According to r2SCAN+rVV10, zinc blende cadmium(II) selenide has a ρ of 5.60 g/cm3, an energy relative to competing phases of -376 meV/atom and an E_coh per atom of 2.74 eV per atom. In the lab, it shows a density of 5.66 g/cm³ (zinc blende). In the lab, CdSe (P63mc) shows a cohesive energy of 484 kJ/mol, or 2.51 eV per atom (heats of formation).